DFT results

Q: What does PET-MAD-S 1.6 (machine-learned potential) give for RuPdAs (P4/nmm)?
A: The cell volume (Z = 2) is 94.58 Å³.

Q: What does DFT (r2SCAN) give for Ti2PdPt9 (P4/mmm)?
A: The cell volume (12 atoms) is 181.0 Å³ and the volume per atom is 15.08 Å³.

Q: What does DFT (PBEsol) give for chalcopyrite AlAgS2?
A: The cell volume (Z = 4) is 331.8 Å³.

Task: estimate the hybrid DFT (HSE06) result for Y2Cu2S5 (P42/m).
Answer: cell volume (18 atoms) 362.1 Å³ and volume per atom 20.12 Å³

Task: estimate the DFT (r2SCAN) result for GaIn4As2P3 (R3m, #160).
Answer: cell volume (hexagonal axes) 771.4 Å³ and number of formula units Z 3

Q: What does r2SCAN+U give for Pd2NiO3 (P42/mmc, #131)?
A: The cell volume (36 atoms) is 430.9 Å³.

Q: What does MACE-MPA-0 (machine-learned potential) give for ZnMgSe2 (P3m1, #156)?
A: The cell volume is 102.1 Å³ and the number of formula units Z is 1.

Q: What does r2SCAN+rVV10 give for Y2GeS4 (Fd-3m, #227)?
A: The cell volume is 1418 Å³, the number of formula units Z is 8 and the volume per atom is 25.32 Å³.

Task: estimate the DFT (r2SCAN) result for Zn9Pd3Sr (C2/m, #12).
Answer: cell volume 419.9 Å³ and number of formula units Z 2

Task: estimate the r2SCAN+rVV10 result for Tl3RbBr8 (C2/m, #12).
Answer: cell volume (Z = 2) 915.1 Å³ and volume per atom 38.13 Å³

Task: estimate the DFT (r2SCAN) result for Y2AgCuO4 (P-6m2).
Answer: cell volume (8 atoms) 127.2 Å³ and volume per atom 15.90 Å³

Q: What does r2SCAN+rVV10 give for KAlC2O6 (R-3c, #167)?
A: The cell volume (hexagonal axes) is 670.2 Å³ and the number of formula units Z is 6.

Task: estimate the DFT (PBEsol) result for AlIrHfSr (F-43m, #216).
Answer: cell volume (16 atoms) 300.7 Å³ and volume per atom 18.80 Å³

Q: What does PBE+U give for Gd2SeCl4 (C2/c, #15)?
A: The cell volume is 718.5 Å³ and the number of atoms in the cell is 28.

Q: What does DFT-LDA give for θ-Ni2Si (P63/mmc, #194)?
A: The cell volume (Z = 2) is 62.17 Å³.

Q: What does DFT (PBEsol) give for Cd3Mg2Se4Te (Imm2, #44)?
A: The cell volume is 572.5 Å³ and the number of atoms in the cell is 20.

Q: What does r2SCAN+rVV10 give for ScCs3Cl6 (C2/c, #15)?
A: The cell volume (80 atoms) is 2618 Å³.

Q: What does DFT (r2SCAN) give for Gd2S3-type Sc2O3 (Pnma, #62)?
A: The cell volume (Z = 4) is 206.4 Å³.

Q: What does r2SCAN+D3(BJ) give for TaHf2S4TeSe (Cm)?
A: The cell volume is 418.7 Å³ and the number of formula units Z is 2.

Q: What does MACE-MPA-0 (machine-learned potential) give for Ga3Al3Ag2Fe (P-62m, #189)?
A: The cell volume (Z = 1) is 141.7 Å³ and the volume per atom is 15.75 Å³.

Task: estimate the DFT (r2SCAN) result for Hf4BN3 (Pm-3m, #221).
Answer: cell volume 96.80 Å³ and number of atoms in the cell 8

Q: What does DFT (r2SCAN) give for Cu3K2P4O12F4 (P21/c, #14)?
A: The cell volume (Z = 2) is 639.5 Å³.

Q: What does hybrid DFT (HSE06) give for V3LaO6 (P21/c, #14)?
A: The cell volume is 918.4 Å³, the number of atoms in the cell is 80 and the volume per atom is 11.48 Å³.

Q: What does SevenNet-0 (machine-learned potential) give for SnIn2Ag3Au3 (P3m1, #156)?
A: The cell volume is 213.5 Å³, the number of atoms in the cell is 9 and the volume per atom is 23.73 Å³.

Task: estimate the r2SCAN+rVV10 result for Ba2AlGe (Pmmn).
Answer: cell volume 276.8 Å³, number of atoms in the cell 8 and volume per atom 34.60 Å³

Task: estimate the DFT (PBEsol) result for Mo2V7 (C2/m, #12).
Answer: cell volume 242.3 Å³ and number of atoms in the cell 18

Q: What does DFT (r2SCAN) give for ZnLu2O4 (Pmn21, #31)?
A: The cell volume (14 atoms) is 188.2 Å³.

Task: estimate the DFT (PBEsol) result for ZrNa2O3 (C2/c, #15).
Answer: cell volume (24 atoms) 357.6 Å³ and volume per atom 14.90 Å³

Task: estimate the r2SCAN+U result for VBO3 (P21/m, #11).
Answer: cell volume (Z = 2) 94.70 Å³

Task: estimate the r2SCAN+U+rVV10 result for TiCo2O4 (Cmmm, #65).
Answer: cell volume 151.3 Å³ and number of atoms in the cell 14

Task: estimate the GAM result for SrGa2O4 (P21).
Answer: cell volume 433.0 Å³, number of formula units Z 4 and volume per atom 15.46 Å³

Q: What does PBE+D3(BJ) give for Al2B2N3P (Pmm2, #25)?
A: The cell volume (8 atoms) is 103.9 Å³ and the volume per atom is 12.99 Å³.